PBEsol gives HfZrTi2O8 (P422) a minimum optical phonon frequency ω_min at the Γ point (imaginary modes negative) of 117.3 cm⁻¹.
When Zr (P63/mmc) is measured, the bulk modulus is 89 GPa. PBE gives face-centered cubic Zr a bulk modulus of 90 GPa.
PET-OMat-S (machine-learned potential) predicts that Al4As3P (P-43m, no. 215) has a speed of sound (longitudinal, polycrystalline) of 6.166 km/s, a transverse wave speed c_T in a polycrystalline solid of 3.529 km/s and a Debye temperature from elastic wave velocities of 411.4 K.
r2SCAN predicts that LiNiSb (P4/nmm) has a formation enthalpy of -0.4 eV/atom.
r2SCAN predicts that Mg2Ni3O5 (C2/m) has a ρ of 5.55 g/cm³ and an E_coh per atom of 5.05 eV/atom.
rev-vdW-DF2 predicts that K2Ta3I9 (C2/m, no. 12) has a ρ of 5.84 g/cm³ and a formation energy with respect to competing phases of 24 meV per atom.
PBEsol predicts that AgCd (Pnma, no. 62) has a PBEsol (∂P/∂T)_V at 300 K of 5.96 MPa/K.
r2SCAN predicts that LiF (P42/mnm, no. 136) has a magnetization M of 0.0 μ_B/atom.
r2SCAN predicts that Ba2CuO2Br (R-3m, no. 166) has a shear modulus μ of 15 GPa and a tensile modulus of 41 GPa.
r2SCAN predicts that LiZn2 (Cmcm, no. 63) has a solar absorptivity of a planar surface of 28 %, a plasmonic figure of merit −ε′/ε″ at 250 nm of 1.82, a reflectance at 250 nm of 72 %, a T_vis (daylight, 10 nm thick film) of 25 % and a reflectance difference between polarizations at 250 nm of 6 points.
LAK predicts that TaNbCN (Pmm2, no. 25) (superlattice with 2/2 periodicity) has an average DOS within approximately ±0.4 eV of the Fermi level of 0.475 states/eV per atom.
r²SCAN+D4 predicts that AcSbTe4 (P4mm, no. 99) has a formation enthalpy of -0.8 eV/atom.
HSE06 predicts that Tl2Hf3Se4Br6 (R-3, no. 148) has a calculated minimum direct band gap of 1.24 eV.
PBEsol predicts that Au2SnIn (P3m1, no. 156) has a ρ of 11.23 g/cm³, an average nearest-neighbour interatomic distance of 2.757 Å, a lattice constant a of 3.874 Å, a unit-cell parameter c of 7.138 Å and an average distance from the Sn site to its 12 nearest neighbors of 3.374 Å.
Experiment gives unstrained LiI (NaCl structure, Fm-3m) a band gap of 6.1 eV. HSE06@PBE predicts that rock salt LiI (under biaxial strain of +1.5% in the (001) plane) has a calculated E_g (direct) of 5.331 eV.
r²SCAN+D4 gives hexagonal Li3Sb a formation enthalpy of -0.6 eV/atom.
PBE+D3(BJ) gives a sheet of SnGeSSe3 (Cm) (1 layer) a cleaving energy of 0.4 J/m2.
r2SCAN gives Ba6AsN3 (P63/m, no. 176) a ρ of 4.69 g/cm³ and an E_coh per atom of 3.71 eV/atom.
r²SCAN+rVV10 gives CsCdSb (P-6m2, no. 187) a mean atomic volume of 40 Å3/atom.
r²SCAN+rVV10 gives BaPb2As2 (R-3m, no. 166) a formation enthalpy of -0.7 eV/atom.
As measured, Ge (diamond, Fd-3m) at ambient pressure has a = 5.658 Å (table headed low temperature). As measured, Ge (fcc, Fd-3m) at ambient pressure has a density of 5.32 g/cm³ (293 K). PBEsol gives diamond-cubic Ge (under 6 GPa) a lattice constant a of 5.534 Å, a ρ of 5.694 g/cm³, an average nearest-neighbour interatomic distance of 2.396 Å, a shortest bond length from Ge to its first coordination sphere of 2.396 Å, a longest Ge–X distance (X = first-shell neighbor) of 2.396 Å and a volume strain ε_V of -7.167 %.
PBEsol predicts that calcite-type ScBO3 (R-3c, no. 167) has an electron effective mass of 1.42 m₀.
LDA gives PdNi4(001) surface (C2/m, no. 12) (10.6 Å thick film) (remark: doubtful: it includes the strain energy of another functional's geometry) a surface energy γ of 3.5 J/m2.
r2SCAN predicts that EuMg2H6 (P4/mmm, no. 123) has a ρ of 3.10 g/cm³, a formation energy with respect to competing phases of -4 meV per atom, an E_coh per atom of 2.60 eV/atom and a density of states at the Fermi energy of 0.01 per eV per atom.
r2SCAN gives Li2Mn3CuP3 (Pmmn, no. 59) a mean atomic volume of 15 Å3/atom.
r²SCAN+rVV10 gives Ca5MgP4 (Pmn21) a lowest zone-center optical phonon frequency of 52 cm⁻¹ and a maximum zone-center phonon frequency with LO-TO splitting of 383 cm⁻¹.
r2SCAN predicts that Li2PtIn (F-43m, no. 216) has a ρ of 8.49 g/cm³, a formation energy with respect to competing phases of -48 meV per atom, an E_coh per atom of 3.44 eV/atom and a density of states at the Fermi energy of 0.34 per eV per atom.
HSE06 gives La2MgTe4 (Fd-3m, no. 227) a calculated minimum direct band gap of 1.29 eV.
isotropic Eliashberg theory in PBEsol gives Na2CuAu3 (R-3m, no. 166) a superconducting transition temperature from isotropic Eliashberg theory of 0.0 K.
HSE06+D3 gives BiInSe3 (R3m, no. 160) a mean atomic volume of 26 Å3/atom.
PBEsol+DMFT at 600 K predicts that MnFeScO4 (P-4m2, no. 115) (double counting: following, kelvin: 600) has a relative DMFT spectral weight of the magnetic ions at the poorer gap edge (taken as 0 for no gap or a gap set by a wide band) of 5 %.
r2SCAN gives sulvanite-type Cu3NbSe4 a ρ of 5.48 g/cm³, a formation energy with respect to competing phases of -112 meV per atom and an E_coh per atom of 4.14 eV/atom.